Crystal & Symmetry & Functional & Result \\
\hline
CuSbF$_{5}$ & C2/c, #15 & r2SCAN+U+rVV10 & modulus of the Cu atomic spin moment with SO coupling 0.79 μB \\
TiIBr$_{2}$ & Amm2, #38 & r2SCAN+U+rVV10 & modulus of the Ti atomic spin moment with SO coupling 0.82 μB \\